First-principles data

compound & symmetry & system & method & remark & result \\
\hline
Pd-Cu-Au compound Pd$_{2}$CuAu & Fm$\bar{3}$m & - & r²SCAN & - & volume 14.9 Å3/atom \\
Pt$_{5}$AlP (platinum aluminum phosphide) & P4/mmm & holes & r2SCAN+SOC & The undoped crystal's own electrons and holes change the coefficient by 10 μV/K or more up to 10²⁰ per cm³ at 300 K, up to 10²¹ at 600 K and up to 10²¹ at 900 K, and the second set's often at heavier doping and lower temperature too. Those values, of which some even have their sign reversed, hang on the overlap, and on giving electrons and holes the same relaxation time. r2SCAN can close a real gap. HSE06 gives these bands no gap & thermoelectric power at 600 K and a carrier density of 1e+18 cm⁻³ -2 μV/K; thermoelectric power at 600 K and a carrier density of 1e+19 cm⁻³ -2 μV/K; thermoelectric power at 600 K and a carrier density of 1e+20 cm⁻³ -1 μV/K; thermoelectric power at 600 K and a carrier density of 1e+21 cm⁻³ 8 μV/K \\
Mg-Cu-Ag compound MgCu$_{4}$Ag & F$\bar{4}$3m & - & r²SCAN & - & bulk modulus K 119 GPa \\
Au-Cd-In compound Au$_{3}$Cd$_{2}$In & P$\bar{3}$m1 & start: r²SCAN & G0W0 from r2SCAN & - & G0W0 electron lifetime at 2 eV 17.4 fs; single-shot GW inelastic MFP of excited electrons at 2 eV 22.9 nm; hot-hole lifetime at 2 eV (G0W0) 16.9 fs; hole IMFP at 2 eV (G0W0) 21.1 nm; single-shot GW inelastic MFP of excited electrons at 5 eV 4.8 nm \\
AlN(000$\bar{1}$) covered by AuAl$_{2}$ & - & - & r2SCAN with HSE06 band edges & this method failed its lab check & n-type barrier height 2.44 eV; p-type barrier height 3.17 eV \\
Mo-Ni compound MoNi$_{5}$ & P$\bar{6}$2m & - & r²SCAN & - & volume 11.2 Å3/atom \\
Cs$_{10}$SeTe$_{4}$ & I4/m & - & r2SCAN+rVV10 & - & mean Bader basin volume V$_{Bader}$ of Cs 43.2 Å^3; mean Bader basin volume V$_{Bader}$ of Te 66.0 Å^3; mean Bader basin volume V$_{Bader}$ of Se 52.7 Å^3 \\
CaCu$_{2}$Si (calcium copper silicide) & P6$_{3}$/mmc & - & PET-OMAD-S (machine-learned potential) & - & modulus of rigidity (Hill average) 41.53 GPa; Young's modulus (Voigt–Reuss–Hill average) 102.9 GPa; single-crystal elastic constant C11 193.5 GPa; single-crystal elastic constant C12 52.75 GPa; single-crystal elastic constant C13 16.21 GPa; single-crystal elastic constant C33 89.42 GPa \\